* Pb4CdSeTe4 in I4/mmm, tetragonal: r2SCAN meta-GGA harmonic mean of the directional hole effective masses 0.172 mₑ, 50th-percentile optical transition energy 2.404 eV
* C5FeO5 in C2/c: rVV10 (remark: doubtful) harmonic mean of the directional hole effective masses 5.859 mₑ
* GaBN2 in P-6m2, hexagonal: HSE06+D3 (remark: doubtful) harmonic mean of the directional hole effective masses 0.525 mₑ
* LiCd2AlTe4 in I-42m, tetragonal: AM05 harmonic mean of the directional hole effective masses 0.323 mₑ
* Bi6O8Se in R-3: LAK (remark: doubtful) harmonic mean of the directional hole effective masses 1.788 mₑ
* GaB3N4 in Imm2, orthorhombic, at 2 GPa: GFN1-xTB (tight binding) (remark: doubtful) harmonic mean of the directional hole effective masses 1.582 mₑ
* PbSn4O9 in C2, monoclinic: SG4 harmonic mean of the directional hole effective masses 1.833 mₑ
* Ba2GaTaO6 in Fm-3m, cubic: HSE06 hybrid DFT (remark: doubtful) harmonic mean of the directional hole effective masses 1.272 mₑ
* Li2Ta2SeTe3 in P3m1, at 1 GPa: SCAN harmonic mean of the directional hole effective masses 0.776 mₑ
* SrTiF6 in R-3m, rhombohedral: vdW-DF2 harmonic mean of the directional hole effective masses 2.960 mₑ
* KBiSeTe in R3m: DFT (PBEsol) (remark: doubtful) harmonic mean of the directional hole effective masses 1.565 mₑ
* RbCd4P2As in R-3m, rhombohedral: r2SCAN meta-GGA (remark: doubtful: the gap is so narrow that the bands may be inverted) harmonic mean of the directional hole effective masses 0.083 mₑ
* MgYInSiO6 in R3, rhombohedral: DFT (PBEsol) harmonic mean of the directional hole effective masses 2.473 mₑ, Hill-averaged shear modulus GH 88.77 GPa, polycrystalline Young's modulus (Hill) 226.3 GPa, highest Γ-point phonon frequency of the simulation cell 742.9 1/cm, alloy formation enthalpy from the R-3 parent compounds MgY2SiO6 and MgIn2SiO6 12.71 meV per atom, νH 0.275
* CuC2N3 in Pnma, orthorhombic: DFT (PBEsol) (remark: doubtful) harmonic mean of the directional hole effective masses 1.950 mₑ
* InSnIBr2 in C2/m, monoclinic: r2SCAN meta-GGA harmonic mean of the directional hole effective masses 0.525 mₑ, highest Γ-point phonon frequency of the simulation cell 170.0 1/cm, alloy formation enthalpy from the C2/m parent compounds InSnI3 and InSnBr3 1.986 meV per atom
* W2CrS4Se2 in P3m1, trigonal: optB88-vdW harmonic mean of the directional hole effective masses 1.094 mₑ
* InBiCl6 in P312: r2SCAN+D3(BJ) harmonic mean of the directional hole effective masses 2.578 mₑ
* C4Cl4S3 in P-1, triclinic, at 2 GPa: DFT-LDA harmonic mean of the directional hole effective masses 2.780 mₑ
* ordered Mg0.75Zn0.25Se in P-43m, cubic: DFT (PBEsol) harmonic mean of the directional hole effective masses 0.415 mₑ, Hill-averaged shear modulus GH 17.08 GPa, polycrystalline Young's modulus (Hill) 46.15 GPa, C11 64.88 GPa, C12 44.91 GPa, C44 24.47 GPa
* Mg2HfGeO6 in R3, rhombohedral, +2.4% [0001] uniaxial strain: WC harmonic mean of the directional hole effective masses 1.528 mₑ
* MnPtO4 in C2/m, monoclinic: rev-vdW-DF2 harmonic mean of the directional hole effective masses 2.311 mₑ, largest atomic spin magnetic moment 2.833 μB
* ordered In0.5Ga0.5Te0.5S0.5 in R3m, rhombohedral, Cm ordered phase, 100% dissimilar pairs: rev-vdW-DF2 harmonic mean of the directional hole effective masses 0.248 mₑ, energy measured from that of the Pm ordering with an unlike-pair fraction of 100% -17.25 meV per atom
* alpha-AgGaO2 in R-3m, rhombohedral, +1.6% [0001] uniaxial strain: DFT-LDA (remark: doubtful) harmonic mean of the directional hole effective masses 0.612 mₑ
* CsZn4P2As in P4/mmm: MVS harmonic mean of the directional hole effective masses 0.402 mₑ